{"compound": "NaTl2InCl4", "space_group": "P2/m", "method": "r2SCAN+rVV10", "mean Bader basin volume (Na) [Å³]": 10.0, "mean Bader basin volume (Tl) [Å³]": 31.7, "mean Bader basin volume (In) [Å³]": 28.8, "mean Bader basin volume (Cl) [Å³]": 33.2}
{"compound": "Ba2Cu7Al12", "space_group": "P-6", "method": "r²SCAN", "states at the Fermi level per eV per atom of its element (Ba 5d)": 0.46, "states at the Fermi level per eV per atom of its element (Cu 3d)": 0.083, "states at the Fermi level per eV per atom of its element (Al 3p)": 0.31}
{"compound": "film of Pnma TiSi (001) on Fd-3m Bi2Ru2O7 (111)", "method": "r2SCAN+rVV10", "work of separation [J/m²]": 3.04, "shortest distance across [Å]": 1.69}
{"compound": "Cs2IrOCl5", "space_group": "Cmcm", "method": "r2SCAN+rVV10", "Curie Weiss temperature [K]": -12}
{"compound": "BaTe2 (barium ditelluride)", "space_group": "C2/m", "method": "r2SCAN+rVV10 shifted to the HSE06 gap", "computed onset above band gap [eV]": 0.13, "onset of direct absorption at 10 per μm [eV]": 1.83, "efficiency of an ideal solar cell 0.5 μm thick by direct absorption [%]": 19.0}
{"compound": "Rh3Si", "space_group": "I4/mcm", "system": "aluminum substituting for silicon, 1 in 8", "method": "HSE06", "density of states within about 0.4 eV of the Fermi level [states/eV per atom]": 0.574}
{"compound": "Na2UGeSe4", "space_group": "P2/m", "method": "r2SCAN+rVV10", "cohesive energy [eV/atom]": 4.07, "density [g/cm³]": 5.59, "formation energy with spin-orbit coupling [eV/atom]": -1.169}
{"compound": "Rb2ZrBr6", "space_group": "Fm-3m", "method": "r²SCAN", "computed band gap [eV]": 3.1}
{"compound": "Cu2CrS4", "space_group": "I-42m", "method": "HSE06 with spin–orbit coupling", "undoped conductivity over relaxation time (600 K) [×10¹⁸ per Ω m s]": 0.00017, "undoped conductivity over relaxation time (900 K) [×10¹⁸ per Ω m s]": 0.013}
{"compound": "C6H8B2O4", "space_group": "P-1", "method": "DD-r2SCANH", "computed band gap [eV]": 5.7}
{"compound": "HgTiO3 (mercury titanate)", "space_group": "R3c", "method": "TASK", "computed excess of the least direct gap over the band gap in TASK [eV]": 0.00}
{"compound": "ZrCuIn", "space_group": "P63mc", "method": "HSE06", "remark": "without LO-TO splitting", "top optical phonon [cm⁻¹]": 214}
{"compound": "Fr2MnPo2", "space_group": "Ibam", "method": "r2SCAN+rVV10", "volume [Å³ per atom]": 47}
{"compound": "Ba3Ir2O9", "space_group": "R-3c", "method": "HSE06", "computed least direct gap [eV]": 2.35}
{"compound": "3R-Nb2CS2", "method": "r2SCAN+D4", "exfoliation energy [meV/Å²]": 20.08}
{"compound": "YTaIr2Sb2", "space_group": "Pmn21", "method": "r2SCAN with the gap of HSE06, with independent particles", "film's extinction coefficient k at 365 nm": 2.52, "film's refractive index n at 365 nm": 4.15}